When hexagonal BN(0001) with a cubic CoGa(111) overlayer is calculated with r2SCAN+rVV10 (remark: this method failed a lab check: work of separation), the separation work is 0.587 J m⁻².
We ran r²SCAN on NiAuAl (I4mm) and found that its free-carrier plasma frequency is 6.82 eV, its root mean square (RMS) electron velocity on the Fermi surface is 8.22 ×10⁵ m/s, its bulk resistivity × electron mean free path is 8.81 ×10⁻¹⁶ Ω m², its ω$_{p}$,min is 6.19 eV, its ω$_{p}$,max is 7.12 eV and its ρλ along the most favorable axis is 8.14 ×10⁻¹⁶ Ω m².
We ran r²SCAN on BaAuAl$_{2}$ (Cmcm, No. 63) and found that its superconducting energy gap is 0.039 meV, its London magnetic penetration depth is 57 nm, its coherence length ξ is 2400 nm, its γ (with electron-phonon mass enhancement) is 5.5 mJ/(K² mol of formula units), its spin-summed density of states at the Fermi energy is 0.42 per eV per atom and its plasma energy ħω_p is 4.1 eV.
When tetragonal cesium strontium chloride is calculated with r2SCAN+rVV10, the valence-band separation E$_{v1}$ − E$_{v2}$ is 0.00 eV.
We ran r²SCAN on SrBi2O4 (I41) and found that its powder SHG coefficient is 1.72 pm/V, its largest second-harmonic generation d coefficient for all-parallel polarisations is 4.06 pm/V and its Miller's delta is 0.038 pm/V.
We ran r²SCAN on Mg$_{5}$In$_{6}$ (P-1, No. 2) and found that its B$_{0}$ is 44 GPa.
When Tl$_{2}$MgCoF$_{6}$ (Fm-3m, No. 225) is calculated with HSE, the magnitude of the largest Co magnetic moment within atomic spheres is 2.69 μB.
We ran r²SCAN on CsLaO2 (P63/mmc) and found that its EFG tensor eigenvalue V$_{zz}$ for Cs is -20.0 ×10²¹ V/m², its cesium electric field gradient (EFG) asymmetry parameter is 0.00, its absolute value of the nuclear quadrupole coupling constant of cesium is 1.66 MHz, its position of the highest-frequency peak in the cesium NQR spectrum is 0.355 MHz, its EFG tensor eigenvalue V$_{zz}$ for La is 20.7 ×10²¹ V/m² and its lanthanum electric field gradient (EFG) asymmetry parameter is 0.00.
When Mn$_{2}$VGe (Fm-3m, No. 225) is calculated with r²SCAN, the elastic constant C$_{11}$ is 122 GPa, the elastic constant C$_{12}$ is 103 GPa and the elastic constant C$_{44}$ is 112 GPa.
We ran r²SCAN on LaNiP (P6$_{3}$/mmc, No. 194) (remark: without LO-TO splitting) and found that its ω$_{max}$(Γ) is 285 1/cm.
We ran rVV10 on Gd2In2Se5S (Cm) and found that its lowest optical-branch frequency at the BZ center (negative for an imaginary mode) is 28.27 1/cm.
We ran r²SCAN on CaC2-type barium carbide and found that its formation energy is -0.09 eV per atom. Measurements on BaC2 (I4/mmm) find a formation enthalpy of -74.9 kJ/mol (298.15 K).
We ran DFT-LDA on TiCl$_{2}$ (titanium dichloride) (Fmm2, No. 42) and found that its calculated VBM–CBM gap is 0.75 eV.
We ran HSE on the (100) surface of FeTi$_{2}$O$_{2}$(PO$_{4}$)$_{2}$ (P2$_{1}$/c, No. 14) (outermost layer half a layer of Fe, subsurface O, from the bulk band edges) and found that its surface IP is 6.85 eV.
When Tl2RuCl2Br4 (C2/m) (-2.25% biaxial strain in the (010) plane) is calculated with r²SCAN, the first-shell Ru bond distance (max.) is 2.509 Å and the strain perpendicular to the (010) plane is 2.733 %.
We ran r²SCAN on CoPd$_{2}$NiSi$_{4}$ (Pm, No. 6) (under biaxial strain of -3% in the (001) plane) and found that its first-shell Ni bond distance (max.) is 2.762 Å and its strain perpendicular to the (001) plane is 2.411 %.
We ran r2SCAN+rVV10 with HSE06 band edges on P3121 Te(10-10) on P21/c Ba2Bi2O5(100) and found that its valence band lineup (Te measured from Ba$_{2}$Bi$_{2}$O$_{5}$) is 1.89 eV and its conduction band lineup (Te measured from Ba$_{2}$Bi$_{2}$O$_{5}$) is -0.43 eV.
When NaLiAg$_{2}$Sr$_{2}$S$_{4}$ (Cm, No. 8) is calculated with BEEF-vdW, the average volume per atom is 23.2 Å3/atom.
We ran r²SCAN on Sc$_{4}$CoRu$_{3}$ (I4/mmm, No. 139) and found that its average volume per atom is 16.2 Å3/atom.
We ran r2SCAN+rVV10 on KTlMgBr$_{6}$ (P-31c, No. 163) and found that its distance to the convex hull is 23 meV atom⁻¹, its atomization energy per atom is 2.81 eV per atom, its volumetric mass density is 4.19 g cm⁻³ and its spin-orbit-corrected formation energy per atom is -1.251 eV per atom.
We ran PBEsol+DMFT at 600 K on MgCd$_{2}$FeSn$_{2}$O$_{8}$ (C2, No. 5) and found that its minimum of the magnetic-ion character at the VBM and at the CBM (DMFT, 0 if gapless or if the gap is set by a wide band) is 4 %.
We ran HSE on InGaS$_{2}$Se (Cm, No. 8) (under biaxial strain of +2.25% in the (001) plane) and found that its lowest optical-branch frequency at the BZ center (negative for an imaginary mode) is 38.38 1/cm.
We ran HSE on Al substituting for Mg (Al$_{Mg}$) in MgHgSn$_{2}$As$_{4}$ (I-4, No. 82) (remark: further charges may be stable) and found that its trap level E$_{t}$ − E$_{v}$ (0/+1) is 0.46 eV and its trap depth E$_{c}$ − E$_{t}$ (0/+1) is 0.00 eV.
We ran r2SCAN+U on Co$_{3}$OF$_{5}$ (Cm, No. 8) and found that its m*$_{DOS}$ (electrons) is 15 m_e, its N$_{C}$ (300 K) is 1.4e+21 cm^-3, its ΔE to next CB (same spin) is 0.17 eV, its E$_{CBM}$(opposite spin) − E$_{CBM}$ is 2.19 eV, its hole mass is 18 m_e and its hole DOS effective mass is 10 m_e.